SrGeS₃ (R3m, no. 160)
functional: rev-vdW-DF2
volume of the unit cell (hexagonal axes): 333.1 Å³
number of atoms in the cell: 15

NaMgSCl (Pnma, no. 62)
functional: SCAN
volume of the unit cell (Z = 4): 352.6 Å³

Y₂Re₄SiGeC₂ (Amm2, no. 38)
functional: PET-MAD-S 1.6 (machine-learned potential)
volume of the unit cell: 314.3 Å³
number of atoms in the cell: 20

Sc₂HfCo₄Ge₂Si₂ (Immm, no. 71)
functional: DFT (r2SCAN)
volume of the unit cell (22 atoms): 314.4 Å³

orthorhombic LaGaO3 (Pnma)
functional: hybrid DFT (HSE06)
volume of the unit cell: 236.0 Å³
number of atoms in the cell: 20

W₂N (P6₃/mmc, no. 194)
functional: DFT (PBEsol)
volume of the unit cell (6 atoms): 71.84 Å³

Sc₂Ti₂Ir₃ (C2/m, no. 12)
functional: DFT (PBEsol)
volume of the unit cell (14 atoms): 239.6 Å³
volume per atom: 17.11 Å³

LaBiAl₂O₆ (I-42m, no. 121)
functional: DFT (PBE)
volume of the unit cell: 222.4 Å³
number of formula units Z: 2

CuTaF₆ (Fm-3m, no. 225)
functional: DFT (r2SCAN)
volume of the unit cell (Z = 4): 546.9 Å³
volume per atom: 17.09 Å³

InTaO₄ (I4₁md, no. 109)
functional: r2SCAN+D3(BJ)
volume of the unit cell: 293.6 Å³
number of formula units Z: 4

CdBi₂ (I4₁22, no. 98)
functional: PET-MAD-S 1.6 (machine-learned potential)
volume of the unit cell: 422.4 Å³
number of atoms in the cell: 12

Ga₅AlP₃As₃ (Cm, no. 8)
functional: PET-OMat-S (machine-learned potential)
volume of the unit cell (Z = 2): 534.5 Å³